DFT results

We ran hybrid DFT (HSE06) on Pd-site Au (site 2 of 2) in D022 TaPd3 (site fraction 1/27) and found that its density of states within about 0.4 eV of the Fermi level is 0.277 states/eV per atom.
When orthorhombic Ba4AsI5 (space group Immm, No. 71) is calculated with MACE-MPA-0 (machine-learned potential) (remark: without LO-TO splitting), the top optical phonon is 114 cm-1.